Calculated properties

At the r²SCAN level, monoclinic AlFe4Mn2S8 (C2, monoclinic) (remark: the magnetic order is undecided) shows a net moment of 0.00 μB per atom. At the r²SCAN+D3 level, YSeCl (Pnma) shows a net moment of 0.00 μB per atom. At the r²SCAN+rVV10 level, tetragonal AsCdP (P4322, tetragonal) shows a net moment of 0.00 μB per atom. At the r²SCAN level, hexagonal HfMgSn (P63/mmc, hexagonal) shows a net moment of 0.29 μB per atom. At the r²SCAN+rVV10 level, rhombohedral KSbSn2Te (R3m, rhombohedral) shows a net moment of 0.00 μB per atom. According to r²SCAN+rVV10, LuWSe2Br3 (P3) has a net moment of 0.00 μB per atom. At the r²SCAN level, triclinic CuNi2O4 (P-1, triclinic) shows a net moment of 0.00 μB per atom. According to r²SCAN, monoclinic CuGaMnNi3 (C2, monoclinic) has a net moment of 0.00 μB per atom. At the r²SCAN level, tetragonal AsFe2O5 (I41md, tetragonal) shows a net moment of 0.00 μB per atom. According to r²SCAN, hexagonal CIY2 (P63/mmc, hexagonal) has a net moment of 0.00 μB per atom. According to r²SCAN, Sc5Ga13 (Cmmm) has a net moment of 0.00 μB per atom. At the r²SCAN level, tetragonal MnRbSb (P4/nmm, tetragonal) shows a net moment of 0.00 μB per atom. At the r²SCAN level, hexagonal PdPt (P63/mmc, hexagonal) shows a net moment of 0.39 μB per atom. At the HSE06 level, KNaSO4 (P-3m1) shows a net moment of 0.00 μB per atom. According to r²SCAN, hexagonal AgF (P63/mmc, hexagonal) has a net moment of 0.00 μB per atom. At the r²SCAN level, CaMnAsH (R-3m) shows a net moment of 0.00 μB per atom.